[r²SCAN] Ca₂Cu₃AgSb₄ (P4̄m2), antimony-121 Mössbauer spectra: ⟨δ⟩ relative to InSb = 0.17 mm/s
[r²SCAN] HfTi₃Sb₂ (Pmc2₁), antimony-121 Mössbauer spectra: ⟨δ⟩ relative to InSb = 2.44 mm/s
[r²SCAN] LaPd₆Sb₄ (P6̄m2), antimony-121 Mössbauer spectra: ⟨δ⟩ relative to InSb = 1.05 mm/s
[r²SCAN] NiPd₃Sb₈ (R3̄), antimony-121 Mössbauer spectra: ⟨δ⟩ relative to InSb = -1.11 mm/s